According to GGA-PBEsol, MnFePd3Ni3 (Amm2) has a cell volume (16 atoms) of 200.4 Å³. According to r2SCAN+rVV10, VMo2NiB3 (Cmcm) has a unit cell volume of 275.0 Å³, a number of atoms in the cell of 28 and a volume per atom of 9.820 Å³. At the r2SCANh level, B2 ScAg (Pm-3m) shows a volume of the conventional unit cell (Z = 1) of 39.84 Å³. According to AM05, NaMgAs (F-43m) has a unit cell volume (12 atoms) of 276.5 Å³. According to EAM (force field), AgAl (P213) has a unit cell volume of 140.4 Å³ and a number of atoms in the cell of 8. According to HSE, V5Ru3 (Cmmm) has a volume of the unit cell (Z = 2) of 208.0 Å³. At the GGA-PBE level, Cr3GeO8 (Pmmm) shows a conventional cell volume of 116.4 Å³ and a number of formula units Z of 1. At the r²SCAN level, MgPt6Ga (P4/mmm) shows a volume of the unit cell (Z = 1) of 120.3 Å³ and a volume per atom of 15.04 Å³. According to r2SCAN+D3(BJ), Sc3ZnO (Pm-3m) has a cell volume of 80.72 Å³ and a number of atoms in the cell of 5. At the r²SCAN level, K2HgSnTe4 (I-42m) shows a conventional cell volume (16 atoms) of 562.6 Å³. At the PBE+D3(BJ) level, BiNbS2Se2 (P3m1) shows a unit cell volume (6 atoms) of 133.1 Å³. At the r²SCAN level, Pb3SiO (Pm-3m) shows a unit-cell volume of 122.3 Å³ and a number of formula units Z of 1. At the r²SCAN level, La7Ti8O24 (R32) shows a cell volume (hexagonal axes, Z = 3) of 1450 Å³ and a volume per atom of 12.39 Å³. According to PET-OMat-S (machine-learned potential), Hf4RuRh3 (Amm2) has a cell volume (16 atoms) of 283.0 Å³. According to r2SCAN+U+rVV10, Tl2Ti2O5 (C2/m) has a cell volume V (Z = 2) of 287.5 Å³. At the GGA-PBEsol level, MgZn2S3 (Imm2) shows a volume of the unit cell of 243.5 Å³ and a number of formula units Z of 2.